Calculated properties

We ran r2SCAN on Pt9InSn2 (P4/mmm) and found that its volume is 16.2 Å³/atom. We ran HSE06 on orthorhombic CaHfO3 (Pnma) and found that its volume is 12.7 Å³/atom.